Calculated properties

La₅ScO₉ (lanthanum scandium oxide) (space group P3m1) by MACE-MPA-0+D3(BJ) (machine-learned potential) -> volume of the unit cell 229.5 Å³, number of formula units Z 1, volume per atom 15.30 Å³